Simulation summary

Formula	Space group	Method	Result
L21 GdCu₂In	-	r2SCAN	unit cell volume 292.0 Å³; number of formula units Z 4
brannerite-type MnV2O6	C2/m	r2SCAN+U	unit cell volume (Z = 2) 203.0 Å³; volume per atom 11.28 Å³